At the r2SCAN with spin–orbit coupling level, holes in the valence band of rhombohedral MgPdF6 in R-3, rhombohedral (remark: The holes are so heavy that they may hop rather than move in bands, which the calculation assumes) shows a highest power factor normalised by the relaxation time at 300 K of 17 ×10¹⁰ W/(m K² s), a highest power factor normalised by the relaxation time at 600 K of 18 ×10¹⁰ W/(m K² s) and a highest power factor normalised by the relaxation time at 900 K of 17 ×10¹⁰ W/(m K² s).